First-principles data

DFT (r2SCAN) gives Pt6ZnGa [#123] an ε″ (interband, 3 eV) of 15 and an ε″ (interband, 5 eV) of 5.9.
DFT (r2SCAN) gives RhInSn [#216] an ε″ (interband, 0.5 eV) of 24, an ε″ (interband, 0.75 eV) of 20, an ε″ (interband, 1 eV) of 8.6, an ε″ (interband, 1.25 eV) of 5.1, an ε″ (interband, 1.5 eV) of 4.2 and an ε″ (interband, 2 eV) of 8.5.
DFT (r2SCAN) predicts that Mg4TaPd5 [#123] has an ε″ (interband, 0.5 eV) of 80, an ε″ (interband, 0.75 eV) of 54, an ε″ (interband, 1 eV) of 40, an ε″ (interband, 1.25 eV) of 23, an ε″ (interband, 1.5 eV) of 16 and an ε″ (interband, 2 eV) of 15.
r2SCAN+rVV10 predicts that PdAu2Te6 [#162] has an ε″ (interband, 3 eV) of 5.6 and an ε″ (interband, 5 eV) of 3.6.
DFT (r2SCAN) predicts that Mn4Zn5 [#139] has an ε″ (interband, 0.5 eV) of 42, an ε″ (interband, 0.75 eV) of 40, an ε″ (interband, 1 eV) of 34, an ε″ (interband, 1.25 eV) of 28, an ε″ (interband, 1.5 eV) of 24 and an ε″ (interband, 2 eV) of 21.
DFT (r2SCAN) gives Cu3MgTe4 [P-43m] an ε″ (interband, 0.5 eV) of 84, an ε″ (interband, 0.75 eV) of 27, an ε″ (interband, 1 eV) of 8.4, an ε″ (interband, 1.25 eV) of 4.1, an ε″ (interband, 1.5 eV) of 2.2 and an ε″ (interband, 2 eV) of 1.3.
DFT (r2SCAN) gives Ta3NbCo2 [Fmm2] an ε″ (interband, 3 eV) of 22 and an ε″ (interband, 5 eV) of 13.
DFT (r2SCAN) predicts that Zr3Si [#139] has an ε″ (interband, 3 eV) of 19 and an ε″ (interband, 5 eV) of 11.
DFT (r2SCAN) gives Y2ScCu4Ge2Si2 [#71] an ε″ (interband, 3 eV) of 16 and an ε″ (interband, 5 eV) of 9.1.
DFT (r2SCAN) gives Hf3TiSb2As2 [#156] an ε″ (interband, 3 eV) of 15 and an ε″ (interband, 5 eV) of 9.4.
DFT (r2SCAN) predicts that ZrNbMoIr [#216] has an ε″ (interband, 0.5 eV) of 42, an ε″ (interband, 0.75 eV) of 41, an ε″ (interband, 1 eV) of 48, an ε″ (interband, 1.25 eV) of 41, an ε″ (interband, 1.5 eV) of 37 and an ε″ (interband, 2 eV) of 33.
DFT (r2SCAN) gives SrCu8As4 [#87] an ε″ (interband, 0.5 eV) of 41, an ε″ (interband, 0.75 eV) of 14, an ε″ (interband, 1 eV) of 11, an ε″ (interband, 1.25 eV) of 14, an ε″ (interband, 1.5 eV) of 15 and an ε″ (interband, 2 eV) of 13.
DFT (r2SCAN) gives Pd4AuHgAs [#123] an ε″ (interband, 3 eV) of 11 and an ε″ (interband, 5 eV) of 5.6.
DFT (r2SCAN) gives Ti3AuC [P21/m] an ε″ (interband, 0.5 eV) of 70, an ε″ (interband, 0.75 eV) of 44, an ε″ (interband, 1 eV) of 29, an ε″ (interband, 1.25 eV) of 24, an ε″ (interband, 1.5 eV) of 23 and an ε″ (interband, 2 eV) of 19.
r2SCAN+rVV10 gives Y8Ge3CTe4 [#166] an ε″ (interband, 3 eV) of 9.1 and an ε″ (interband, 5 eV) of 10.
DFT (r2SCAN) predicts that LaMg4Pd2 [#65] has an ε″ (interband, 3 eV) of 8.3 and an ε″ (interband, 5 eV) of 3.5.
DFT (r2SCAN) predicts that La2Zn7Sn [#115] has an ε″ (interband, 3 eV) of 13 and an ε″ (interband, 5 eV) of 7.5.
DFT (r2SCAN) predicts that Mg6Ag5Ge [#10] has an ε″ (interband, 3 eV) of 5.9 and an ε″ (interband, 5 eV) of 2.7.
DFT (r2SCAN) gives CaMgPtGa [C2/m] an ε″ (interband, 3 eV) of 7.1 and an ε″ (interband, 5 eV) of 3.8.
DFT (r2SCAN) predicts that ordered Ba0.5Ca0.5Mg5 [#47] has an ε″ (interband, 3 eV) of 5.3 and an ε″ (interband, 5 eV) of 1.3.
DFT (r2SCAN) gives MnNi3Zn4 [#71] an ε″ (interband, 3 eV) of 14 and an ε″ (interband, 5 eV) of 6.8.
DFT (r2SCAN) predicts that Sc4IrAg [#216] has an ε″ (interband, 0.5 eV) of 63, an ε″ (interband, 0.75 eV) of 34, an ε″ (interband, 1 eV) of 28, an ε″ (interband, 1.25 eV) of 27, an ε″ (interband, 1.5 eV) of 23 and an ε″ (interband, 2 eV) of 27.
DFT (r2SCAN) gives Sc6GeS4 [Cmcm] an ε″ (interband, 0.5 eV) of 78, an ε″ (interband, 0.75 eV) of 38, an ε″ (interband, 1 eV) of 30, an ε″ (interband, 1.25 eV) of 23, an ε″ (interband, 1.5 eV) of 17 and an ε″ (interband, 2 eV) of 7.4.
DFT (r2SCAN) gives CuGa5 [Cmmm] an ε″ (interband, 0.5 eV) of 93, an ε″ (interband, 0.75 eV) of 82, an ε″ (interband, 1 eV) of 65, an ε″ (interband, 1.25 eV) of 54, an ε″ (interband, 1.5 eV) of 37 and an ε″ (interband, 2 eV) of 26.